First-principles data

## Au<sub>2</sub>NNi<sub>6</sub>S (No. 166)
r2SCAN results
total DOS at the Fermi energy calculated with SOC: 0.73 per eV per atom

## Ag<sub>5</sub>Au<sub>3</sub>S<sub>4</sub> (No. 1)
r2SCAN results
B<sub>0</sub>: 50 GPa

## Ca<sub>2</sub>GePd<sub>3</sub> (No. 166), (0001) slab, top layer half a layer of Ge, then Ca
r2SCAN results
direction-averaged surface stress (tensile positive): 2.4 N/m

## CaF<sub>12</sub>Sb<sub>2</sub> (No. 2), isolated sheet, 2-layer slab
r2SCAN+rVV10 results
CBM depth below vacuum: 5.25 eV

## Ba<sub>2</sub>BiNdO<sub>6</sub> (No. 14)
HSE06 results
remark: 4f levels left out
computed lowest direct bandgap: 3.69 eV

## high-temperature monoclinic chromium triiodide, T = 600 K
r2SCAN+U+rVV10 results
3rd-order/2nd-order force ratio in percent for thermal displacements with classical statistics: 25
four-phonon share of heat-carrying phonon scattering in per cent: 14
percentage of lattice thermal conductivity from wave-like tunnelling: 7

## beta-strontium orthosilicate, point defect N<sub>O</sub>, Wyckoff site 4e at 0.29, 0.0, 0.57, growth conditions giving the lowest defect formation energy
r2SCAN with HSE06 band edges results
formation energy (E<sub>F</sub> = E<sub>g</sub>/2): 1.54 eV

## wurtz-kesterite Ag<sub>2</sub>S<sub>4</sub>SiZn, neutral point defect V<sub>Ag</sub>, Wyckoff 2a, (x, y, z) = (0.23, 0.32, 0.75), Ag-rich chemical potentials
r2SCAN results
formation energy before relaxation: 1.39 eV

## RbBaBr3 (R3c)
HSE06 results
computed lowest direct bandgap: 5.69 eV
computed electronic band gap E<sub>g</sub> with SOC included: 5.54 eV

## CN<sub>4</sub>NbTi<sub>4</sub> (No. 139)
PBEsol results
B<sub>0</sub>: 302 GPa

## BaO<sub>9</sub>V<sub>4</sub> (No. 13), neutral point defect Vac<sub>Ba</sub>, under barium-rich conditions
r2SCAN+U results
net magnetic moment change Δμ: 0.0 μ_B

## Ga<sub>9</sub>Ni<sub>2</sub>Y<sub>3</sub> (No. 71)
r2SCAN results
mean ε2 over 800–2500 nm (interband only, no Drude term): 34